Simulation summary

Task: estimate the DFT-r2SCAN result for RhPtZn₃Sn₂ [P6₃/mmc].
Answer: average Bader charge of Rh -0.93 e, average Bader charge of Pt -1.29 e, average Bader charge of Zn 0.33 e and average Bader charge of Sn 0.62 e

Q: What does r2SCAN+rVV10 give for Ca2SiSe4 [Ama2]?
A: The average Bader charge of Ca is 1.52 e, the average Bader charge of Si is 2.23 e and the average Bader charge of Se is -1.32 e.

Q: What does DFT-r2SCAN give for SbOCl [P2₁/c]?
A: The average Bader charge of Sb is 1.92 e, the average Bader charge of O is -1.28 e and the average Bader charge of Cl is -0.64 e.

Task: estimate the DFT-r2SCAN result for SnTaF₇ [P2₁/m].
Answer: average Bader charge of Sn 1.73 e, average Bader charge of Ta 3.28 e and average Bader charge of F -0.72 e

Q: What does r2SCAN+rVV10 give for Re₃Te₈Cl₃ [P2₁2₁2]?
A: The average Bader charge of Re is 0.27 e, the average Bader charge of Te is 0.11 e and the average Bader charge of Cl is -0.57 e.

Q: What does r2SCAN+rVV10 give for BaZn₂Bi₂ [Pnma]?
A: The average Bader charge of Ba is 1.31 e, the average Bader charge of Zn is 0.17 e and the average Bader charge of Bi is -0.82 e.

Q: What does DFT-r2SCAN give for Zr₄CuAg [P4/mmm]?
A: The average Bader charge of Cu is -1.28 e and the average Bader charge of Ag is -1.17 e.

Q: What does DFT-r2SCAN give for La₂Mg₄CoIr [Amm2]?
A: The average Bader charge of La is 1.09 e, the average Bader charge of Mg is 1.02 e, the average Bader charge of Co is -2.78 e and the average Bader charge of Ir is -3.50 e.

Q: What does r2SCAN+rVV10 give for SrAgBi [P6₃/mmc]?
A: The average Bader charge of Sr is 1.42 e, the average Bader charge of Ag is -0.41 e and the average Bader charge of Bi is -1.02 e.

Task: estimate the DFT-r2SCAN result for Li₂EuGeSe₂S₂ [C2].
Answer: average Bader charge of Li 0.89 e, average Bader charge of Eu 1.52 e, average Bader charge of Ge 1.25 e, average Bader charge of Se -1.08 e and average Bader charge of S -1.19 e

Q: What does DFT-r2SCAN give for Mg₂Pd₃Au₄ [C2/m]?
A: The average Bader charge of Mg is 1.64 e, the average Bader charge of Pd is -0.35 e and the average Bader charge of Au is -0.56 e.

Task: estimate the DFT-r2SCAN result for Sc₄Pt₃Ge [R3̄m].
Answer: average Bader charge of Sc 1.64 e, average Bader charge of Pt -1.81 e and average Bader charge of Ge -1.11 e

Task: estimate the DFT-r2SCAN result for ScZr₂Zn [I4/mmm].
Answer: average Bader charge of Sc 1.32 e, average Bader charge of Zr -0.01 e and average Bader charge of Zn -1.30 e

Task: estimate the r2SCAN+rVV10 result for Sr₇TeI₁₂ [R3̄].
Answer: average Bader charge of Sr 1.54 e, average Bader charge of Te -1.47 e and average Bader charge of I -0.77 e

Task: estimate the r2SCAN+rVV10 result for InCl₂ [Pnna].
Answer: average Bader charge of In 1.26 e and average Bader charge of Cl -0.63 e

Task: estimate the r2SCAN+rVV10 result for KAgCeCl₆ [P3̄1c].
Answer: average Bader charge of K 0.87 e, average Bader charge of Ag 0.66 e, average Bader charge of Ce 2.22 e and average Bader charge of Cl -0.63 e

Q: What does DFT-r2SCAN give for Rh4PtB2 [Ima2]?
A: The average Bader charge of Rh is -0.05 e, the average Bader charge of Pt is -0.40 e and the average Bader charge of B is 0.30 e.

Q: What does DFT-r2SCAN give for Cr₄ZnGaN₂ [P6̄m2]?
A: The average Bader charge of Cr is 1.02 e, the average Bader charge of Zn is -0.38 e, the average Bader charge of Ga is -0.54 e and the average Bader charge of N is -1.58 e.

Q: What does r2SCAN+rVV10 give for Cs2SrCdSb2 [Pmc21]?
A: The average Bader charge of Cs is 0.64 e, the average Bader charge of Sr is 1.41 e, the average Bader charge of Cd is 0.15 e and the average Bader charge of Sb is -1.42 e.

Q: What does DFT-r2SCAN give for Ba₂AgZn₅ [Cmcm]?
A: The average Bader charge of Ba is 1.19 e, the average Bader charge of Ag is -0.80 e and the average Bader charge of Zn is -0.31 e.

Task: estimate the DFT-r2SCAN result for Li₂Cu₂PuS₄ [C2/m].
Answer: average Bader charge of Li 0.91 e, average Bader charge of Cu 0.47 e, average Bader charge of Pu 1.85 e and average Bader charge of S -1.15 e

Q: What does DFT-r2SCAN give for Ca3Pd3Ag [Cmcm]?
A: The average Bader charge of Ca is 1.36 e, the average Bader charge of Pd is -1.19 e and the average Bader charge of Ag is -0.51 e.

Task: estimate the DFT-r2SCAN result for Ta3RuPt2 [Pmma].
Answer: average Bader charge of Ta 1.16 e, average Bader charge of Ru -0.94 e and average Bader charge of Pt -1.27 e

Q: What does r2SCAN+rVV10 give for AuSn₃Sb₂ [Immm]?
A: The average Bader charge of Au is -0.64 e, the average Bader charge of Sn is 0.40 e and the average Bader charge of Sb is -0.28 e.